Computed values

formula & system & method & change in total magnetic moment of the cell on adding one He atom [μB] \\
\hline
L12 HfAl3 & interstitial He (He_i) & DFT (r2SCAN) & 0.00 \\